Computed values

| Compound | Symmetry | Method | Result |
|---|---|---|---|
| RhRuZr2 | P4/mmm, no. 123 | DFT-r2SCAN | stiffness coefficient c11 255 GPa; stiffness coefficient c12 142 GPa; stiffness coefficient c13 144 GPa; stiffness coefficient c33 269 GPa; stiffness coefficient c44 55.0 GPa; stiffness coefficient c66 27.1 GPa |
| Ir3Sc4 | R-3m, no. 166 | DFT-r2SCAN | stiffness coefficient c11 208 GPa; stiffness coefficient c12 103 GPa; stiffness coefficient c13 107 GPa; stiffness coefficient c33 183 GPa; stiffness coefficient c44 63.3 GPa; stiffness coefficient c14 15.2 GPa |
| GaScBa2O5 | Imma, no. 74 | DFT-r2SCAN | stiffness coefficient c44 58.4 GPa; stiffness coefficient c55 59.1 GPa; stiffness coefficient c66 62.0 GPa |
| Sr2CoSe3O9 | P-1, no. 2 | r2SCAN+U | stiffness coefficient c45 -5.7 GPa; stiffness coefficient c46 -0.7 GPa; stiffness coefficient c56 -3.0 GPa |
| YbNaSiO4 | Pnma, no. 62 | DFT-r2SCAN | stiffness coefficient c44 41.1 GPa; stiffness coefficient c55 65.1 GPa; stiffness coefficient c66 47.9 GPa |
| Al19CrO30 | P1 | r2SCAN+U | stiffness coefficient c45 3.2 GPa; stiffness coefficient c46 2.5 GPa; stiffness coefficient c56 20.5 GPa |
| NbTiSc2Ge2 | P-4m2, no. 115 | DFT-r2SCAN | stiffness coefficient c11 146 GPa; stiffness coefficient c12 113 GPa; stiffness coefficient c13 69.1 GPa; stiffness coefficient c33 223 GPa; stiffness coefficient c44 68.2 GPa; stiffness coefficient c66 95.8 GPa |
| ZnHf3 | Pm-3m, no. 221 | DFT-r2SCAN | stiffness coefficient c11 170 GPa; stiffness coefficient c12 77.3 GPa; stiffness coefficient c44 64.3 GPa |
| InCo2Mg2 | Immm, no. 71 | DFT-r2SCAN | stiffness coefficient c11 165 GPa; stiffness coefficient c12 78.5 GPa; stiffness coefficient c13 21.1 GPa; stiffness coefficient c22 173 GPa; stiffness coefficient c23 38.4 GPa; stiffness coefficient c33 115 GPa |
| Y2SrTe4 | P2/m, no. 10 | r2SCAN+rVV10 | stiffness coefficient c11 72.4 GPa; stiffness coefficient c12 17.7 GPa; stiffness coefficient c13 23.5 GPa; stiffness coefficient c22 71.7 GPa; stiffness coefficient c23 19.4 GPa; stiffness coefficient c33 49.4 GPa |
| Fe12Er2P7 | Pm, no. 6 | DFT-r2SCAN | stiffness coefficient c11 208 GPa; stiffness coefficient c12 87.7 GPa; stiffness coefficient c13 62.1 GPa; stiffness coefficient c22 197 GPa; stiffness coefficient c23 79.5 GPa; stiffness coefficient c33 236 GPa |
| Al16Os7Sc6 | Fm-3m, no. 225 | DFT-r2SCAN | stiffness coefficient c11 225 GPa; stiffness coefficient c12 114 GPa; stiffness coefficient c44 116 GPa |